Simulation summary

formula; symmetry; theory; remark; mixing energy relative to InSbSe and InSbS in the Pm structure [meV/atom]
In4Sb4Se3S; Cm; r2SCAN+rVV10; doubtful: it includes the strain energy of another functional's geometry; -0.419